First-principles data

- Bi$_{2}$In$_{4}$Te$_{9}$ (P2$_{1}$/m, #11): a calculation of effective masses (r2SCAN on HSE06+D3's structure, without spin-orbit coupling) electron density-of-states effective mass 0.72 m0, m*$_{DOS}$,h 2.41 m0, average effective mass of holes 0.88 m0, minimum energy separation to the next conduction band for states near the CBM 0.00 eV, m*$_{e}$ along the lightest axis 0.21 m0, effective mass m* of electrons along the axis of largest mass from the r²SCAN meta-GGA 0.84 m0